Computed values

With HSE06+D3, we obtain for Kr [Im-3m] a volume of the conventional unit cell (2 atoms) of 110.8 Å³ and a volume per atom of 55.39 Å³.
With r2SCAN meta-GGA, we obtain for LiAgTe [F-43m] a unit cell volume (12 atoms) of 275.3 Å³.
Calculations on α-PbO2 [Pbcn] with r2SCAN meta-GGA yield a unit cell volume (12 atoms) of 164.4 Å³.
Calculations on KTlO2 [Fd-3m] with PET-OMat-S (machine-learned potential) yield a cell volume V (Z = 8) of 924.1 Å³ and a volume per atom of 28.88 Å³.
With r2SCAN meta-GGA, we obtain for Na2Zn(SeO4)2·2H2O [P-1] a conventional cell volume (Z = 1) of 204.2 Å³.
With r2SCAN meta-GGA, we obtain for NaCa2AtO6 [P21/c] a unit cell volume of 270.8 Å³, a number of formula units Z of 2 and a volume per atom of 13.54 Å³.
Calculations on ordered Mg0.5Zn0.5Te [Pmc21] with vdW-DF-C09 yield a conventional cell volume of 251.2 Å³ and a number of atoms in the cell of 8.
With EAM (force field), we obtain for Ti2PtCuAl2 [P-6m2] a unit cell volume of 95.76 Å³ and a number of formula units Z of 1.
With r2SCAN+rVV10, we obtain for T2-MgAl2C2 a cell volume V of 56.75 Å³, a number of formula units Z of 1 and a volume per atom of 11.35 Å³.
With HSE06 hybrid DFT, we obtain for IrCu2 [P-3m1] a unit cell volume of 38.48 Å³ and a number of atoms in the cell of 3.
With PET-MAD-S 1.6 (machine-learned potential), we obtain for Nb5Ga [P2/m] a volume of the unit cell of 105.5 Å³ and a number of formula units Z of 1.
Calculations on Ba2HFI2 [P-4m2] with vdW-DF2 yield a unit cell volume of 187.8 Å³ and a number of formula units Z of 1.
With r2SCAN meta-GGA, we obtain for NaIrO2 [R-3m] a volume of the unit cell (hexagonal axes, 12 atoms) of 133.0 Å³.
Calculations on Ag2MgGeTe4 [I-4] with r2SCAN meta-GGA yield a cell volume V (Z = 2) of 510.6 Å³.
Calculations on CeAcTaN4 [Cmcm] with r2SCAN meta-GGA yield a cell volume of 427.3 Å³ and a number of formula units Z of 4.
With DFT (PBEsol), we obtain for RaMg2SeS2 [Immm] a unit cell volume (12 atoms) of 291.9 Å³.
With PBE+D4, we obtain for CdCl2 [R-3m] a conventional cell volume (hexagonal axes) of 228.2 Å³ and a number of formula units Z of 3.
With PET-OMAD-S (machine-learned potential), we obtain for Ir6TeS3 [R3] a unit cell volume (hexagonal axes, 30 atoms) of 501.2 Å³.
Calculations on NiAl2 [Cmcm] with DFT (PBEsol) yield a conventional cell volume of 157.2 Å³ and a number of atoms in the cell of 12.
Calculations on Fe3Ga [Pm-3n] with DFT (PBEsol) yield a volume of the unit cell (8 atoms) of 92.72 Å³.
Calculations on SrAl2O4 [P21] with MACE-MPA-0 (machine-learned potential) yield a cell volume V of 399.1 Å³ and a number of formula units Z of 4.
With DFT (PBEsol), we obtain for ErWO4 [Cmmm] a unit cell volume (Z = 2) of 154.2 Å³ and a volume per atom of 12.85 Å³.
Calculations on K4Te2(CO3) [Pmmn] with r2SCAN meta-GGA yield a cell volume (20 atoms) of 517.8 Å³.
Calculations on Ba2MgZnAl [Cm] with SOGGA yield a conventional cell volume of 301.4 Å³ and a number of formula units Z of 2.
With DFT (PBEsol), we obtain for Ti3FeO6 [Cmc21] a volume of the unit cell of 376.7 Å³ and a number of formula units Z of 4.
With r2SCAN+rVV10, we obtain for FeSc2O5H [P-3m1] a unit cell volume of 191.5 Å³ and a number of atoms in the cell of 18.
With DFT (PBE), we obtain for ordered Ga0.75Al0.25N [Pmc21] a unit cell volume of 183.6 Å³ and a number of atoms in the cell of 16.
With DFT (PBEsol), we obtain for W2GaC [R3m] a cell volume V (hexagonal axes) of 155.4 Å³, a number of atoms in the cell of 12 and a volume per atom of 12.95 Å³.
Calculations on BaMg2AgGe [I4mm] with PET-MAD-S 1.6 (machine-learned potential) yield a unit cell volume of 254.6 Å³ and a number of formula units Z of 2.
Calculations on Gd2Ir5SnB2 [P4/mbm] with r2SCAN meta-GGA yield a volume of the unit cell of 304.4 Å³ and a number of formula units Z of 2.
Calculations on In2GeCl6 [Fm-3m] with r2SCAN+rVV10 yield a unit cell volume of 896.4 Å³ and a number of formula units Z of 4.
With optPBE-vdW, we obtain for Mg5Au3 [Cmmm] a unit-cell volume (16 atoms) of 302.7 Å³ and a volume per atom of 18.92 Å³.